DFT results

Be3SeS2 in C2/m by DFT-LDA -> unit cell volume 382.0 Å³, number of formula units Z 4
Li2ZnSiTe4 in I-42m, tetragonal by HSE06 hybrid DFT -> cell volume V (Z = 2) 462.4 Å³
thallium monoselenide in P63/mmc, hexagonal by MACE-MPA-0 (machine-learned potential) -> unit-cell volume 140.2 Å³, number of atoms in the cell 4
LaTh2Ni2 in Cmmm, orthorhombic by r2SCAN+rVV10 -> cell volume V (Z = 2) 244.7 Å³